Simulation summary

Within r2SCAN+rVV10, monoclinic As2Ge3HgSi4 (C2, no. 5) is found to have a cell volume of 444.6 Å³ and a number of formula units Z of 2.

Sn (Pm-3m) was studied in PBE+D3(BJ), where its cell volume equals 28.12 Å³ and its number of atoms in the cell equals 1.

Within DFT-r2SCAN, orthorhombic LaS3Yb (Cmcm, no. 63) (remark: doubtful: two programs disagree under PBEsol) is found to have a cell volume (20 atoms) of 474.0 Å³.

Within DFT-PBE, GeC2O6 (C222) is found to have a cell volume of 193.3 Å³, a number of atoms in the cell of 18 and a volume per atom of 10.74 Å³.

Within PET-OMat-S+D3(BJ) (machine-learned potential), Au2MnZrSe4 (Fmm2) is found to have a cell volume (32 atoms) of 821.1 Å³ and a volume per atom of 25.66 Å³.

Within PET-MAD-S 1.6+D3(BJ) (machine-learned potential), B5N4P (I-4) is found to have a cell volume of 139.3 Å³ and a number of atoms in the cell of 20.

triclinic AgBr5ISr (P1, no. 1) was studied in DFT (LDA), where its cell volume equals 249.9 Å³ and its number of atoms in the cell equals 8.

Within DFT-r2SCAN, triclinic Bi5O8SSb (P1, no. 1) is found to have a cell volume of 285.1 Å³ and a number of atoms in the cell of 15.

Within Stillinger-Weber (force field), orthorhombic Cd4SSe2Te (Amm2, no. 38) is found to have a cell volume of 454.6 Å³ and a number of formula units Z of 2.

Ba2Te3Se3 (Cm) was studied in DFT-r2SCAN, where its cell volume equals 511.0 Å³ and its number of atoms in the cell equals 16.

Within r2SCAN+rVV10, tetragonal BaOs2Sc4Sn (P4mm, no. 99) is found to have a cell volume (Z = 1) of 212.0 Å³.

Within DFT-PBE, orthorhombic GaKSe4Sn (I222, no. 23) is found to have a cell volume of 473.1 Å³ and a number of formula units Z of 2.

Within DFT-PBEsol, monoclinic Ca2O8Ta3 (C2/m, no. 12) is found to have a cell volume (Z = 2) of 341.6 Å³.

Within DFT-PBEsol, orthorhombic La2O5Ti (Cmcm, no. 63) is found to have a cell volume of 517.4 Å³ and a number of atoms in the cell of 32.

Within r2SCAN+rVV10, orthorhombic C3H4N6O4 (Pna21, no. 33) is found to have a cell volume (Z = 4) of 623.6 Å³ and a volume per atom of 9.170 Å³.

Within TM, PtAs (P63/mmc) is found to have a cell volume of 69.76 Å³ and a number of atoms in the cell of 4.